DFT results

## orthorhombic PtF4 (010)/triclinic HfZrO4 (110) [baddeleyite (110)]
r2SCAN+rVV10 with HSE06 band edges results
valence offset (film less substrate): -1.59 eV
conduction offset (film less substrate): -3.66 eV

## K2LiBO3 (C2)
HSE06 results
theoretical band gap: 5.52 eV

## Nb3Al3Si2C4 (P-3m1)
r2SCAN+SOC results
density of states within about 0.4 eV of the Fermi level: 0.304 states/eV per atom

## Sr2N (R-3m)
r2SCAN+rVV10 results
barrier to sliding: 0.64 meV/Å²
barrier to sliding, at the harder gap if there are two: 0.64 meV/Å²